trigonal W2S3Se in No. 156; GFN1-xTB (tight binding); unit-cell volume: 104.6 Å³; number of formula units Z: 1
Sr4Ir4CdInSi2 in I4mm; PET-MAD-S 1.6 (machine-learned potential); volume of the conventional unit cell: 592.4 Å³; number of formula units Z: 2
trigonal Al3N2P in No. 156; vdW-DF-cx; cell volume V: 80.81 Å³; number of atoms in the cell: 6
tetragonal CoMnS2 in No. 115; r2SCAN; volume of the unit cell: 78.44 Å³; number of formula units Z: 1; volume per atom: 19.61 Å³
trigonal Pb2Cd2SSe3 in No. 156; r2SCAN; unit cell volume: 260.6 Å³; number of formula units Z: 1
trigonal Lu2WRu3 in No. 164; PBE; unit cell volume: 102.7 Å³; number of formula units Z: 1
tetragonal Al3BN2P2 in No. 115; HSE06; unit cell volume (Z = 1): 102.5 Å³; volume per atom: 12.82 Å³
trigonal La6FeSn2S14 in No. 143; r2SCAN; unit cell volume: 560.3 Å³; number of atoms in the cell: 23; volume per atom: 24.36 Å³
orthorhombic CuGe4P3 in No. 38; PBE; unit cell volume: 331.7 Å³; number of atoms in the cell: 16; volume per atom: 20.73 Å³
trigonal Fe3Al2Sn in No. 164; WC; unit cell volume (6 atoms): 75.83 Å³
tetragonal CrIr2Rh in No. 123; r2SCAN; volume of the conventional unit cell: 54.97 Å³; number of formula units Z: 1
cubic Ba2YOsO6 in No. 225; r2SCAN (remark: not the ground state); unit-cell volume: 587.7 Å³; number of formula units Z: 4; volume per atom: 14.69 Å³
orthorhombic ZrTa2C3 in No. 71; PET-OMAD-S (machine-learned potential); volume of the unit cell (Z = 2): 137.2 Å³
monoclinic MoRuNi2 in No. 12; HSE06; unit cell volume (Z = 2): 98.06 Å³
orthorhombic TaNb2RuN4 in No. 25; optB88-vdW; unit-cell volume: 87.15 Å³; number of formula units Z: 1; volume per atom: 10.89 Å³
orthorhombic Rb(H2SeO3)(HSeO3) in No. 19; r2SCAN+D3; volume of the conventional unit cell (48 atoms): 643.2 Å³